{"compound": "Y12Ni5Ga", "space_group": "Immm", "method": "DFT-r2SCAN", "color coordinate L*": 78, "CIELAB a*": 1, "CIELAB b*": 2, "CIELAB chroma": 2}
{"compound": "La2MoN3", "space_group": "Immm", "method": "DFT-r2SCAN", "elastic modulus c11 [GPa]": 184, "elastic modulus c12 [GPa]": 77.6, "elastic modulus c13 [GPa]": 99.0, "elastic modulus c22 [GPa]": 370, "elastic modulus c23 [GPa]": 122, "elastic modulus c33 [GPa]": 310}
{"compound": "SrMn2(PO4)2", "space_group": "R-3", "method": "r2SCAN+U", "max. phonon frequency [cm⁻¹]": 1200, "maximum longitudinal phonon frequency at the Gamma point [cm⁻¹]": 1192, "first moment of the normalized phonon density of states [cm⁻¹]": 438, "Debye temperature from the first moment of the phonon density of states [K]": 840, "largest phonon band gap [cm⁻¹]": 311, "zero-point energy [meV/atom]": 81.4}
{"compound": "C16 Zr2Ni", "space_group": "I4/mcm", "system": "[110] axis strained by +2.25%, remaining dimensions unchanged", "method": "LAK", "average DOS within approximately ±0.2 eV of the Fermi level [states/eV per atom]": 0.908}
{"compound": "Zr5Mn", "space_group": "Cmmm", "method": "DFT-r2SCAN", "heat of formation [eV atom⁻¹]": 0.07}
{"compound": "Mn4InGeC2", "space_group": "P-6m2", "method": "DFT-r2SCAN", "electric field gradient (EFG) Vzz at indium nuclei [×10²¹ V/m²]": -13.8, "asymmetry parameter of the electric field gradient at In": 0.00, "size of the In NMR quadrupolar coupling CQ [MHz]": 258, "frequency of the uppermost In NQR line [MHz]": 43.1, "electric field gradient (EFG) Vzz at germanium nuclei [×10²¹ V/m²]": -12.6, "asymmetry parameter of the electric field gradient at Ge": 0.00}
{"compound": "YCuP(110) surface", "space_group": "I41md", "system": "4.1 Å thick film", "method": "DFT-r2SCAN", "average nearest-neighbor distance [Å]": 2.439, "z_max − z_min of the slab's atomic positions [Å]": 2.706, "minimum interatomic distance [Å]": 2.249}
{"compound": "GaN covered by amorphous Al0.6Pr0.4O1.5", "method": "r2SCAN with hybrid band edges", "remark": "a learned potential made the glass; 4f levels left out", "hole tunneling barrier [eV]": 1.15}